* Sn₄BiGd₃O₁₄ (space group #166): r²SCAN Weiss temperature -9.7 K
* Pd₃GdAs₂ (space group #12): r²SCAN density of electronic states at ε_F 0.43 per eV per atom